Simulation summary

When YNi₂Be₂ (space group #139) is calculated with r2SCAN+rVV10, the conventional cell volume (10 atoms) is 130.5 Å³. We ran CHGNet 0.3.0 (machine-learned potential) on TiSiGe (space group C2/m) and found that its unit cell volume (24 atoms) is 365.0 Å³ and its volume per atom is 15.21 Å³. When Na₃LiFe₄O₈ (space group #12) is calculated with PBE+U, the unit cell volume (32 atoms) is 341.1 Å³. When B2 PtAl (space group #221) is calculated with DFT (r2SCAN), the unit-cell volume (2 atoms) is 28.81 Å³. We ran DFT (PBEsol) on TiSi₃O₈ (space group #156) and found that its cell volume V (12 atoms) is 224.5 Å³. We ran HISS on Nb3Mo2WB6 (space group C2) and found that its cell volume V (24 atoms) is 254.3 Å³. We ran DFT (r2SCAN) on In₄SbAs₃ (space group #215) and found that its volume of the conventional unit cell is 241.2 Å³ and its number of formula units Z is 1. When Pd₂AuZn (space group #123) is calculated with DFT (r2SCAN), the volume of the unit cell (Z = 1) is 60.24 Å³.